Computed values

With r²SCAN, we obtain for InRh₄Mg₂Sc [P4/mmm] a Re εr at 633 nm wavelength of -1.7 and an imaginary relative permittivity (2nk) at 633 nm of 19. With optB88-vdW+SOC, we obtain for Ni₃CoFe₂ [P2/m] a net magnetic moment μ of 1.47 μ_B/atom. Calculations on C on P's site in beta-RuP4 [P-1] (site 2i at 0.27 0.43 0.45) with HSE (remark: further charges may be stable) yield a transition level (−/+) above Ev of 0.73 eV and a transition level (−/+) below Ec of 1.19 eV. With r2SCAN+rVV10, we obtain for C₁₁H₁₀N₄O₃S₂ [P1̄] an average net Bader charge per C atom of 0.34 e, an average net Bader charge per H atom of 0.07 e, an average net Bader charge per O atom of -1.31 e, an average net Bader charge per N atom of -1.03 e and an average net Bader charge per S atom of 1.79 e. Calculations on iridium(III) sulfide [R3̄c] with r²SCAN (remark: without LO-TO splitting) yield a highest Γ-point phonon frequency of 461 cm-1. With vdW-DF3-opt1, we obtain for the (100) surface of In6Ga2Bi [C2/m] (9.6 Å film) a theoretical band gap of 0.00 eV. With r²SCAN, we obtain for CuRhSe4 [C2/m] a product of resistivity and electron mean free path along the least favourable axis of 47.8 ×10⁻¹⁶ Ω m². Calculations on Sc₄SiTeSe₂ [P2/m] with r²SCAN yield a R(450 nm) of 30 %, a R(550 nm) of 37 %, a R(633 nm) of 39 % and a R(650 nm) of 39 %.